Calculated properties

Formula	Symmetry	Case	Functional	Result
Zr2Ru3PdSi3	Amm2, #38	-	r2SCAN	enthalpy of formation -0.80 eV atom⁻¹
AlSb0.491As0.509	F-43m, #216	substitutionally disordered alloy	HSE06	calculated E_gap with SO coupling 1.63 eV; calculated band gap bowing parameter 0.72 eV